DFT results

- Cr3N2 in R-3c: DFT (r2SCAN) unit cell volume (hexagonal axes) 295.2 Å³, number of formula units Z 6
- NbAlCo4 in F-43m: DFT (PBEsol) unit cell volume 282.6 Å³, number of formula units Z 4
- Ni4Cu in C2/m: PET-OMat-S (machine-learned potential) unit cell volume (Z = 2) 109.3 Å³
- CaLaAgS3 in P2_1/m: DFT (r2SCAN) unit cell volume 282.5 Å³, number of atoms in the cell 12
- Lu2Ru in I4/mcm: DFT (r2SCAN) unit cell volume 268.3 Å³, number of formula units Z 4
- Bi2OTe2 in P4/nmm: PET-OMat-S+D3(BJ) (machine-learned potential) unit cell volume 277.7 Å³, number of atoms in the cell 10, volume per atom 27.77 Å³
- Sc4Te4Se in P-1: DFT (PBEsol) unit cell volume (Z = 1) 225.3 Å³
- HgRhNiIn in F-43m: MS-B86bl unit cell volume (Z = 4) 255.2 Å³
- KNaTeBr4Cl2 in C2: DFT-LDA (remark: doubtful: it relaxed to a cell whose proportions differ from the given one's by over 8%) unit cell volume (18 atoms) 560.4 Å³
- Ag3TlTiS4 in P-43m: vdW-DF-cx unit cell volume 224.3 Å³, number of formula units Z 1, volume per atom 24.92 Å³
- Be2GeO4 in P-1: hybrid DFT (HSE06) unit cell volume 264.0 Å³, number of atoms in the cell 28
- Hf2MoRu3Si3 in Amm2: DFT (PBEsol) unit cell volume 265.6 Å³, number of atoms in the cell 18, volume per atom 14.75 Å³